Formula & Space group & Functional & Electric field gradient V_zz at Ti [×10²¹ V/m²] & EFG asymmetry parameter η at the Ti site & Magnitude of the Ti quadrupole coupling constant [MHz] & Highest pure quadrupole resonance frequency of titanium [MHz] & Electric field gradient V_zz at O [×10²¹ V/m²] & EFG asymmetry parameter η at the O site \\
\hline
Cs3TiOF5 & I4mm & DFT (r2SCAN) & -6.97 & 0.00 & 41.6 & 8.92 & -3.01 & 0.00 \\